crystal, symmetry, theory, bulk modulus [GPa]
C4H5CoN9, "P21/c, monoclinic", r2SCAN+rVV10, 27
TaMnPd6, "P4/mmm, tetragonal", rVV10, 174